DFT results

BaSr2O3 (P-3m1), Cs on Ba's site; r2SCAN, against HSE06's band edges; acceptor level above the VBM: 0.99 eV; energy separation between the deepest defect level and the nearest band edge: 0.99 eV